With DFT (r2SCAN), we obtain for RbCl₂F₇ [P-1, #2] a nearest-neighbour bond length d(Cl–F) of 1.67 Å and a nearest-neighbour bond length d(Rb–F) of 2.84 Å.

With DFT-LDA, we obtain for Sc₂ZrPd [P4/mmm, #123] (-0.5% biaxial strain in the (001) plane) an average Fermi velocity of 2.907 10⁵ m/s.

Calculations on holes in Zr2NiAs2 [P63/mmc] with r2SCAN+SOC (remark: The undoped crystal's own electrons and holes change the coefficient by 10 μV/K or more up to 10²¹ per cm³ at 300 K, up to 10²¹ at 600 K and up to 10²¹ at 900 K, and the second set's often at heavier doping and lower temperature too. Those values, of which some even have their sign reversed, hang on the overlap, and on giving electrons and holes the same relaxation time. r2SCAN can close a real gap. HSE06 gives these bands no gap) yield a Seebeck coefficient (1e+18 cm⁻³ doping, 900 K) of -37 μV/K, a Seebeck coefficient (1e+19 cm⁻³ doping, 900 K) of -37 μV/K and a Seebeck coefficient (1e+20 cm⁻³ doping, 900 K) of -35 μV/K.

Calculations on LaAgGaAl2 [Imm2] with DFT (r2SCAN) yield a V_zz(Ga) of -0.73 ×10²¹ V/m², an asymmetry parameter of the electric field gradient at Ga of 0.26, a modulus of the gallium nuclear quadrupole coupling e²Qq/h of 3.01 MHz and a highest Ga NQR frequency of 1.52 MHz.

With HSE06+SOC, we obtain for electron carriers in Ti₃Ni₄Sb₄ [I-42m, #121] a maximum PF/τ at 300 K of 9.1 ×10¹⁰ W/(m K² s), a maximum PF/τ at 600 K of 31 ×10¹⁰ W/(m K² s) and a maximum PF/τ at 900 K of 55 ×10¹⁰ W/(m K² s).

With DFT (r2SCAN), we obtain for Zr₃In/GaN(10-10) an interface energy of -1.13 J/m².

Calculations on ScNiIrSi₂ [I-4m2, #119] with DFT (r2SCAN) yield an incompressibility of 170 GPa.

Calculations on NaNO2 [Imm2] with DFT (r2SCAN) yield a phonon frequency ω of the mode with the highest Raman intensity of 139 cm-1, a percentage of the total Raman spectral area in the strongest line of 48, a Raman efficiency dS/dΩ of the most intense line of 82 ×10⁻⁹ per cm per sr, a combined scattering efficiency of all Raman-active modes of 170 ×10⁻⁹ per cm per sr and a ⟨ε_∞⟩ of 2.19.

With DFT (r2SCAN), we obtain for TbNi₄As₂ [P4₂/mnm, #136] an interband ε_2 at 3 eV of 9.6 and an interband ε_2 at 5 eV of 9.0.

With r2SCAN+U, we obtain for Nd2AlVO6 [P21/c] a volume of 11.3 Å^3/atom.

With r2SCAN with HSE06 band edges, we obtain for a N-on-O substitution in Sr₆Al₇O₁₆F [I-42d, #122] (site 16e at 0.04 0.2 0.73) a (0/+1) donor level above the valence band of 1.25 eV, a donor ionization energy (0/+1) of 4.01 eV, an acceptor ionization energy (−1/0) of 2.75 eV and a (−1/0) acceptor level below the conduction band of 2.51 eV.

With r2SCAN+rVV10, we obtain for Sb₄Se₃ [R-3m, #166] an elastic stiffness C11 of 91.3 GPa, an elastic stiffness C12 of 27.5 GPa, an elastic stiffness C13 of 25.8 GPa, an elastic stiffness C33 of 31.8 GPa, an elastic stiffness C44 of 25.4 GPa and an elastic stiffness C14 of 14.4 GPa.

Calculations on the RbYS₂(10-14)/Cu₂O(110) interface with r2SCAN+rVV10 with HSE06 band edges yield a VBO (RbYS₂ relative to Cu₂O) of -1.10 eV and a CBO (RbYS₂ relative to Cu₂O) of 0.16 eV.

With DFT (r2SCAN), we obtain for Ti₃NbFe [C2/m, #12] a formation enthalpy of 0.00 eV/atom.

With DFT (r2SCAN), we obtain for MgTa₂O₆ [P321, #150] (at 300 K) a cubic anharmonicity of the forces at classical thermal amplitudes as a percentage of the harmonic term of 14, a four-phonon scattering as a percentage of all scattering of heat-carrying phonons of 4 and a percentage contribution of tunneling to thermal conductivity of 8.

With DFT (r2SCAN), we obtain for the (021) surface of Y3BO6 [Cmc21] a γ_surf of 0.97 J/m².

Calculations on Ca₃PtAl₃Ge₂ [P-62m, #189] with DFT (r2SCAN) yield a plasma energy ħω_p along a of 3.5 eV and a plasma frequency ω_p along c of 2.9 eV.

With r2SCAN with HSE06 band edges, we obtain for a Sb-on-Sn substitution in SrSn(PO₄)₂ [C2/c, #15] a 0–0 transition energy for hole capture starting from charge state -1 of 3.36 eV, a relaxation energy E_rel (hole capture, initial charge -1) of 1.46 eV, a ⟨ħω⟩ (h⁺ capture, initial q = -1) of 69 meV, a classical nonradiative hole-trapping barrier (defect charge -1 before capture) of 0.62 eV, an emission maximum assuming radiative hole capture by a center of charge -1 of 1.90 eV and an emission FWHM at 300 K for hole capture in charge state -1 of 0.80 eV.

Calculations on Sc₃NiPd₂Al₃ [P-62m, #189] with DFT (r2SCAN) yield an ω_p of 4.35 eV, an RMS Fermi velocity of 4.18 ×10⁵ m/s, a λ × ρ_0 of 11.9 ×10⁻¹⁶ Ω m², a lowest Drude plasma frequency of 3.63 eV, a ħω_p (max) of 5.52 eV and a product of resistivity and electron mean free path along the most favourable axis of 7.64 ×10⁻¹⁶ Ω m².

With r2SCAN+rVV10, we obtain for orthorhombic ReF₆ an E_hull of 0.0 meV atom⁻¹, an E_coh per atom of 4.26 eV/atom, a density ρ of 5.34 g cm⁻³ and a heat of formation with spin-orbit effects included of -2.353 eV/atom. In the lab, ReF6 (cubic, Im-3m) shows a density of 4.06 g/cm³ (crystalline solid).

With r2SCAN+rVV10, we obtain for the C₄H₁₄CdCl₄N₂(001) surface [P2₁/c, #14] (outermost layer HCl, subsurface H) an outward shift δz of outer H atoms with respect to mid-slab of -0.05 Å and an outward shift δz of outer Cl atoms with respect to mid-slab of -0.40 Å.

Calculations on an O vacancy in Y₂ZnO₄ [C2/m, #12] (site 4i at 0.08 0 0.65, in the growth that favours it most) with r2SCAN with HSE06 band edges (remark: further charges may be stable) yield a formation energy E_f of the defect with charge +2 for a Fermi level at the top of the valence band of -4.33 eV, a formation energy E_f of the defect with charge +1 for a Fermi level at the top of the valence band of -0.74 eV and a formation energy E_f of the defect with charge 0 for a Fermi level at the top of the valence band of 3.42 eV.

With r2SCAN+rVV10 with HSE06 band edges, we obtain for the RuP₂(101)/tetragonal ZrO₂(001) interface a VBO (RuP₂ relative to ZrO₂) of 3.90 eV and a CBO (RuP₂ relative to ZrO₂) of -0.745 eV.

With DFT (r2SCAN), we obtain for the SrZn₂(011) surface [Imma, #74] (outermost layer Sr, subsurface Zn) a workfunction of 2.35 eV.